DFT results

According to r2SCAN meta-GGA, an As-on-N substitution (AsN) in cubic Hf₃N₄ [I4̄3d] (1 out of 16) (remark: doubtful) has an average distance from the dopant site to its 9 nearest neighbors of 2.721 Å.